DFT results

PdPtRhY (Pmmm, No. 47), keeping the ScRhPtPd lattice by mBEEF → calculated energy band gap 0.00 eV
YCoAl2, (001) film, about 14 Å thick, with Si for the outermost Al by DFT (r2SCAN) → calculated energy band gap 0.00 eV